{"compound": "KBa12Sr3Ir8Ta8O48", "space_group": "F-43m", "method": "PBEsol", "bulk modulus [GPa]": 195}
{"compound": "Pt7Ba3B2", "space_group": "R-3m", "method": "r²SCAN", "phonon-limited resistivity at 300 K along the best direction in r2SCAN [μΩ cm]": 16.07}
{"compound": "Rh2Zr", "space_group": "Pnma", "method": "r²SCAN", "interband ε2 (0.5 eV)": 73, "interband ε2 (0.75 eV)": 58, "interband ε2 (1 eV)": 43, "interband ε2 (1.25 eV)": 40, "interband ε2 (1.5 eV)": 33, "interband ε2 (2 eV)": 24}
{"compound": "CaAl2O4", "space_group": "P21/c", "method": "r²SCAN", "highest polar longitudinal frequency [cm-1]": 934}
{"compound": "trigonal CaZn2P2 (10-11) on a cubic KBr (110) substrate", "method": "r2SCAN+rVV10", "work of separation [J/m²]": 0.414, "shortest distance across [Å]": 2.64, "interface dipole [eV]": 1.17}
{"compound": "Gd3NSe3", "space_group": "Pnma", "method": "r2SCAN+rVV10", "density [g/cm³]": 7.28, "energy above competing phases [meV/atom]": -8, "cohesive energy [eV/atom]": 5.79}
{"compound": "cubic MgAl2O4 (110) on a trigonal Ge3N4 (10-10) substrate", "method": "r2SCAN+rVV10", "work of separation [J/m²]": 2.01, "shortest distance across [Å]": 1.74, "interface dipole [eV]": -0.464}
{"compound": "WScN3", "space_group": "C2/c", "system": "ion: Cu, by: interstitial, directions: 1", "method": "a learned potential (on structures that it relaxed and DFT didn't)", "migration barrier for interstitial Cu along the easiest path, by a learned potential [eV]": 0.74}
{"compound": "Sn7Co2Sr3", "space_group": "Cmmm", "method": "r²SCAN", "shear modulus [GPa]": 27.2, "Young's modulus [GPa]": 70.0, "Poisson ratio": 0.29, "density [g/cm³]": 6.55, "hydrostatic bulk modulus [GPa]": 55.2, "universal anisotropy index": 0.36}
{"compound": "Zn2Pd2Mg", "space_group": "C2/m", "method": "r²SCAN", "states at the Fermi level per eV per atom of its element (Pd 4d)": 0.11, "states at the Fermi level per eV per atom of its element (Zn 3d)": 0.005}
{"compound": "lanthanum fluoroselenide (LaSeF)", "space_group": "P-6m2", "system": "for T = 600 K", "method": "r²SCAN", "lattice thermal conductivity (a) [W/(m K)]": 3.4, "lattice thermal conductivity (b) [W/(m K)]": 3.4, "lattice thermal conductivity (c) [W/(m K)]": 3.1}
{"compound": "RaPoO3", "space_group": "P21/m", "method": "r2SCAN+rVV10", "electron mass (along b) [m_e]": 0.93, "electron mass (at 5° from a) [m_e]": 0.99, "electron mass (at 5° from the normal to the ab plane) [m_e]": 13}
{"compound": "Al(OH)2Br·2H2O", "space_group": "C2/c", "method": "r2SCAN + spin-orbit coupling", "valence spin splitting [meV]": 0.00, "valence spin splitting coefficient α [eV Å]": 0.00, "conduction spin splitting [meV]": 0.00, "conduction spin splitting coefficient α [eV Å]": 0.00}
{"compound": "PtCoSr3O6", "space_group": "R-3c", "method": "r²SCAN", "net moment [μB/atom]": 0.27}
{"compound": "AlCo8", "space_group": "I4/mmm", "method": "r²SCAN", "elastic constant (C11) [GPa]": 365, "elastic constant (C12) [GPa]": 63.8, "elastic constant (C13) [GPa]": 165, "elastic constant (C33) [GPa]": 253, "elastic constant (C44) [GPa]": 152, "elastic constant (C66) [GPa]": 41.8}
{"compound": "Cd2HgS3", "space_group": "P1", "system": "Cu substituting for Cd (site 2 of 3), 1 in 12", "method": "r2SCAN+D4", "remark": "doubtful: the moment doesn't fit the electron count, so bands are partly filled on this k-mesh", "net spin moment of the cell [μB]": 0.833, "largest spin moment on one atom [μB]": 0.292}
{"compound": "Pt3BaP2", "space_group": "C2/m", "method": "r²SCAN", "mean Bader basin volume (Ba) [Å³]": 24.5, "mean Bader basin volume (Pt) [Å³]": 22.7, "mean Bader basin volume (P) [Å³]": 14.5}
{"compound": "CoTa5(100)", "space_group": "C2/m", "system": "thickness t = 14.4 Å", "method": "HSE06", "remark": "doubtful: the cells may be in different spin or electronic states, so their differences needn't come from the stated change", "density of states within about 0.2 eV of the Fermi level [states/eV per atom]": 0.631}
{"compound": "rhombohedral RbDyO2 (10-11) grown on cubic ZnSe (110)", "method": "r2SCAN+rVV10 with HSE06 band edges", "remark": "4f levels left out", "valence offset (film less substrate) [eV]": -0.650, "conduction offset (film less substrate) [eV]": 2.05}
{"compound": "amorphous Ti55Al27Nb18", "method": "r²SCAN", "remark": "a learned potential made the glass; some cells are partly ordered", "Kubo-Greenwood resistivity at 300 K [μΩ cm]": 187}
{"compound": "Ag2Br13", "space_group": "P-1", "method": "r2SCAN+rVV10", "states at the Fermi level per eV per atom of its element (Ag 4d)": 0.25, "states at the Fermi level per eV per atom of its element (Br 4p)": 0.33}
{"compound": "VNpKO6", "space_group": "C2", "method": "r²SCAN", "energy above hull [meV/atom]": 7, "cohesive energy [eV/atom]": 5.73, "density [g/cm³]": 4.49, "formation energy with spin-orbit coupling [eV/atom]": -2.750}
{"compound": "BiSr3S4(100)", "space_group": "I4/mmm", "system": "thickness t = 6.0 Å", "method": "PBEsol", "surface energy [J/m2]": 0.44}
{"compound": "Ra2Mn2OSe2F2", "space_group": "I4/mmm", "method": "r²SCAN", "mean Bader basin volume (Ra) [Å³]": 27.7, "mean Bader basin volume (Mn) [Å³]": 11.7, "mean Bader basin volume (O) [Å³]": 14.5, "mean Bader basin volume (Se) [Å³]": 32.5, "mean Bader basin volume (F) [Å³]": 15.2}